First-principles data

YMg2Sn (P4/mmm, no. 123) was studied in DFT (r2SCAN), where its imaginary part of the interband dielectric function at 0.5 eV equals 20, its imaginary part of the interband dielectric function at 0.75 eV equals 21, its imaginary part of the interband dielectric function at 1 eV equals 21, its imaginary part of the interband dielectric function at 1.25 eV equals 19, its imaginary part of the interband dielectric function at 1.5 eV equals 17 and its imaginary part of the interband dielectric function at 2 eV equals 17.
Within r2SCAN+rVV10 with HSE06 band edges, hexagonal CdSe(11-20) grown on MgTe(10-10) is found to have an Ev(film) - Ev(substrate) of -0.00142 eV and an Ec(film) - Ec(substrate) of -1.66 eV.